Calculated properties

## Sr₃ScTa₂O₉ (P3̄m1)
DFT (r2SCAN) results
bulk modulus K: 177 GPa